Calculated properties

- Al2 O1 Ti6 [No. 164]: PBEsol+DMFT Sommerfeld coefficient γ 24.156 mJ/(mol K²)
- Ru1 Sn2 [No. 140]: PBEsol+DMFT Sommerfeld coefficient γ 5.289 mJ/(mol K²)
- Co1 Mo2 Ni1 [No. 139]: PBEsol+DMFT Sommerfeld coefficient γ 12.572 mJ/(mol K²)
- TiSi2-type titanium digermanide (TiGe2): PBEsol+DMFT Sommerfeld coefficient γ 2.904 mJ/(mol K²)
- Ge2 Ta2 Ti1 [No. 127]: PBEsol+DMFT Sommerfeld coefficient γ 3.670 mJ/(mol K²)
- Si3MoRu2 [P4/mmm]: PBEsol+DMFT Sommerfeld coefficient γ 7.410 mJ/(mol K²)
- C1 Pd3 [No. 182]: PBEsol+DMFT Sommerfeld coefficient γ 3.568 mJ/(mol K²)
- MgRhZn [Imma], on the lattice of MgAgZn: PBEsol+DMFT Sommerfeld coefficient γ 5.496 mJ/(mol K²)